{"formula": "La2CuFeO6", "sg": "C2/m", "xc": "r2SCAN+U", "unit cell volume [Å³]": 236.0, "number of formula units Z": 2}